DFT results

* rhombohedral Sr2MgPtO6 (R-3): r2SCAN vibrational entropy (50 K) 19 J/(mol K), vibrational entropy (100 K) 65 J/(mol K), vibrational entropy (200 K) 155 J/(mol K), vibrational entropy (298 K) 228 J/(mol K), vibrational entropy (600 K) 382 J/(mol K), vibrational entropy (1000 K) 505 J/(mol K)
* tetragonal AgIn5Ga4 (P4/mmm): r2SCAN energy above hull 107 meV/atom, cohesive energy 2.53 eV/atom, states at Fermi level 0.42 per eV per atom, unenhanced Sommerfeld coefficient 9.9 mJ/(mol K²), density 7.32 g/cm³
* Ti5GaSn3 (P63/mcm): ab initio molecular dynamics (r²SCAN, at a learned potential's melting point) heat of fusion by ab initio dynamics 308.7 kJ/mol, change of volume on melting 8.8 %, volume of the crystal at the calculated melting point, by ab initio dynamics 19.44 Å³ per atom, density of the melt at the calculated melting point, by ab initio dynamics 5.80 g/cm³, mean diffusion coefficient of the melt's atoms at the calculated melting point, by ab initio dynamics 1.6 10⁻⁵ cm²/s, density of states at the Fermi level of the melt at the calculated melting point, by ab initio dynamics 1.08 per eV and atom
* Fe3Cu3Zn2 (P4/mmm): r²SCAN, harmonic ratio of the lowest phonon gap's upper edge to its lower (1 if there is no gap) by r2SCAN 1, zero-point energy by r2SCAN 32.3 meV per atom, vibrational entropy at 298 K by r2SCAN 258.4 J/(mol K)
* cubic Ta3Pd (Pm-3n): PBEsol+DMFT electronic heat capacity coefficient γ 7.844 mJ/(mol K²)
* tetragonal LuCrO4 (I4_122): r²SCAN+U vibrational entropy (50 K) 8.4 J/(mol K), vibrational entropy (100 K) 32.4 J/(mol K), vibrational entropy (200 K) 83.4 J/(mol K), vibrational entropy (298 K) 124.2 J/(mol K), vibrational entropy (600 K) 212.4 J/(mol K), vibrational entropy (1000 K) 284.4 J/(mol K)
* tetragonal In2SnS (I-42d): r²SCAN+rVV10 isochoric heat capacity (50 K) 41.2 J/(mol K), isochoric heat capacity (100 K) 70.8 J/(mol K), isochoric heat capacity (200 K) 90.4 J/(mol K), isochoric heat capacity (298 K) 95.2 J/(mol K), isochoric heat capacity (600 K) 98.8 J/(mol K), isochoric heat capacity (1000 K) 99.2 J/(mol K)
* rhombohedral SrCaIrAl (R3m): r²SCAN+rVV10 energy above hull 69 meV/atom, cohesive energy 4.34 eV/atom, states at Fermi level 0.59 per eV per atom, unenhanced Sommerfeld coefficient 5.60 mJ/(mol K²), density 4.75 g/cm³, formation energy with spin-orbit coupling -0.449 eV/atom
* orthorhombic Sc2Se3 (Immm): r2SCAN vibrational entropy (50 K) 17.5 J/(mol K), vibrational entropy (100 K) 58.5 J/(mol K), vibrational entropy (200 K) 126.0 J/(mol K), vibrational entropy (298 K) 171.5 J/(mol K), vibrational entropy (600 K) 256.0 J/(mol K), vibrational entropy (1000 K) 319.0 J/(mol K)
* a-Hf0.78Si0.22O0.8N0.8: r²SCAN+rVV10 (remark: a learned potential made the glass) vibrational entropy at 300 K 2.27 k_B per atom, zero-point energy 76.5 meV/atom
* ScMnRhPt (F-43m): r2SCAN energy above hull 14 meV/atom, cohesive energy 5.51 eV/atom, states at Fermi level 0.35 per eV per atom, unenhanced Sommerfeld coefficient 3.32 mJ/(mol K²), density 10.47 g/cm³, formation energy with spin-orbit coupling -0.902 eV/atom
* tetragonal Sc3MnIn2 (P4/mmm): PBEsol+DMFT electronic heat capacity coefficient γ 24.114 mJ/(mol K²)
* orthorhombic GaBiO4 (Cmmm): r2SCAN mean linear thermal expansion coefficient at 300 K 5.042 10⁻⁶/K, mean Grüneisen parameter at 300 K 0.992, heat capacity at constant pressure at 300 K 115.98 J/(mol K), entropy at 298.15 K 119.04 J/(mol K)
* rhombohedral CaZrO3 (R-3): r2SCAN vibrational entropy (50 K) 4.0 J/(mol K), vibrational entropy (100 K) 19.5 J/(mol K), vibrational entropy (200 K) 59.5 J/(mol K), vibrational entropy (298 K) 95.0 J/(mol K), vibrational entropy (600 K) 171.0 J/(mol K), vibrational entropy (1000 K) 232.0 J/(mol K); vs experimental value: CaZrO3 (Pnma): standard entropy = 100.08 J/(mol K) (298 K)
* rhombohedral PdAu2In4 (R-3m): r2SCAN energy above hull 38 meV/atom, cohesive energy 3.28 eV/atom, states at Fermi level 0.38 per eV per atom, unenhanced Sommerfeld coefficient 6.37 mJ/(mol K²), density 10.2 g/cm³, formation energy with spin-orbit coupling -0.358 eV/atom
* tetragonal NaGaTe2 (I4/mcm): PBEsol, quasi-harmonic to first order, at constant pressure, with the electrons' part, if any heat capacity at constant pressure at 300 K by PBEsol 100.8 J/(mol K)
* ZrNbSn (I4/mmm), (001) surface, 15.4 Å film: PBEsol+DMFT electronic heat capacity coefficient γ 4.254 mJ/(mol K²)
* rhombohedral LaSc2 (R-3m): r2SCAN energy above hull 80 meV/atom, cohesive energy 3.92 eV/atom, states at Fermi level 1.30 per eV per atom, unenhanced Sommerfeld coefficient 9.18 mJ/(mol K²), density 4.50 g/cm³
* CaNi2RuGa4 (R-3m): r2SCAN energy above hull 75 meV/atom, cohesive energy 4.04 eV/atom, states at Fermi level 0.47 per eV per atom, unenhanced Sommerfeld coefficient 8.80 mJ/(mol K²), density 6.90 g/cm³
* tetragonal KHgBr (P4/nmm): r²SCAN+rVV10 energy above hull 125 meV/atom, cohesive energy 2.24 eV/atom, states at Fermi level 0.10 per eV per atom, unenhanced Sommerfeld coefficient 0.72 mJ/(mol K²), density 5.20 g/cm³, formation energy with spin-orbit coupling -1.177 eV/atom
* hexagonal CsNiCl3 (P6_3/mmc): r²SCAN+U+rVV10 vibrational entropy (50 K) 29.0 J/(mol K), vibrational entropy (100 K) 74.0 J/(mol K), vibrational entropy (200 K) 143.0 J/(mol K), vibrational entropy (298 K) 189.0 J/(mol K), vibrational entropy (600 K) 274.0 J/(mol K), vibrational entropy (1000 K) 337.0 J/(mol K)
* tetragonal Sr2AgIn7 (P-4m2): r2SCAN energy above hull 9 meV/atom, cohesive energy 2.73 eV/atom, states at Fermi level 0.25 per eV per atom, unenhanced Sommerfeld coefficient 5.9 mJ/(mol K²), density 6.46 g/cm³
* rhombohedral NiBr3 (R-3c): PBEsol+DMFT electronic heat capacity coefficient γ 9.776 mJ/(mol K²)
* tetragonal TiNbCoSi2 (I-4m2): PBEsol+DMFT electronic heat capacity coefficient γ 37.080 mJ/(mol K²)
* tetragonal CoAl4 (I4/mmm): PBEsol+DMFT electronic heat capacity coefficient γ 5.980 mJ/(mol K²)
* rhombohedral Ag6ReBr12 (R-3): r²SCAN+rVV10 energy above hull 25 meV/atom, cohesive energy 2.73 eV/atom, states at Fermi level 0.37 per eV per atom, unenhanced Sommerfeld coefficient 16.7 mJ/(mol K²), density 5.88 g/cm³, formation energy with spin-orbit coupling -0.371 eV/atom
* cubic Ba2CaSeO6 (Fm-3m): r2SCAN lowest optical phonon at the zone centre (negative if imaginary) 118.2 cm⁻¹, mean linear thermal expansion coefficient at 300 K 10.20 10⁻⁶/K, mean Grüneisen parameter at 300 K 1.609, heat capacity at constant pressure at 300 K 199.9 J/(mol K), entropy at 298.15 K 215.4 J/(mol K)
* W2VSnSe8 (P3m1): PBEsol+DMFT electronic heat capacity coefficient γ 25.56 mJ/(mol K²)
* CeDyN2 (R-3m): r2SCAN energy above hull 14 meV/atom, states at Fermi level 0.50 per eV per atom, unenhanced Sommerfeld coefficient 4.68 mJ/(mol K²), density 8.88 g/cm³, net moment without the 4f moments of Dy 0.00 μB per formula unit
* rhombohedral AuCrS2 (R-3m): r2SCAN vibrational entropy (50 K) 18.8 J/(mol K), vibrational entropy (100 K) 42.8 J/(mol K), vibrational entropy (200 K) 86.0 J/(mol K), vibrational entropy (298 K) 119.2 J/(mol K), vibrational entropy (600 K) 184.4 J/(mol K), vibrational entropy (1000 K) 234.0 J/(mol K)
* A15 Fe (Pm-3n): r2SCAN energy above hull 81 meV/atom, cohesive energy 4.58 eV/atom, states at Fermi level 0.85 per eV per atom, unenhanced Sommerfeld coefficient 2.00 mJ/(mol K²), density 7.72 g/cm³; vs experimental value: Fe (Im-3m): cohesive energy = 4.315 eV per atom (enthalpy of atomization); Fe (bcc, Im-3m): Sommerfeld coefficient = 5 mJ/(mol K²); Fe (cubic): density = 7.9 g/cm³
* monoclinic MoRhPd4 (P2/m): r2SCAN energy above hull 85 meV/atom, cohesive energy 4.63 eV/atom, states at Fermi level 0.89 per eV per atom, unenhanced Sommerfeld coefficient 12.60 mJ/(mol K²), density 11.74 g/cm³